First-principles data

| crystal | space group | functional | result |
|---|---|---|---|
| C₈H₈Br₂ | #14 | r²SCAN+rVV10 | nearest-neighbour C–H distance 1.08 Å; nearest-neighbour spacing d(C–C) 1.39 Å; nearest-neighbour C–Br distance 1.90 Å |
| Rb3AgCd2F9 | P-3m1 | r²SCAN | nearest-neighbour Cd–F distance 2.20 Å; nearest-neighbour Ag–F distance 2.21 Å; nearest-neighbour Rb–F distance 3.07 Å |
| La₃RhAl | #12 | r²SCAN | nearest-neighbour spacing d(Al–Al) 2.66 Å; nearest-neighbour La–Rh distance 2.74 Å |
| C₁₄H₁₇BrCl₂N₂S | #2 | r²SCAN+rVV10 | nearest-neighbour H–Br distance 2.31 Å |
| Y₂MgCrO₆ | #2 | r²SCAN+U | nearest-neighbour Cr–O distance 1.88 Å; nearest-neighbour Mg–O distance 2.00 Å; nearest-neighbour Y–O distance 2.23 Å |
| ThOTe (thorium oxytelluride) | #129 | r²SCAN+rVV10 | nearest-neighbour Th–O distance 2.43 Å; nearest-neighbour Th–Te distance 3.28 Å |
| TlInCl2 | P4mm | r²SCAN+rVV10 | nearest-neighbour In–Cl distance 2.73 Å; nearest-neighbour Tl–Cl distance 3.04 Å |
| La₂Cu₄Zn₃In | #115 | r²SCAN | nearest-neighbour Cu–Zn distance 2.42 Å; nearest-neighbour Cu–In distance 2.60 Å; nearest-neighbour La–Cu distance 3.19 Å |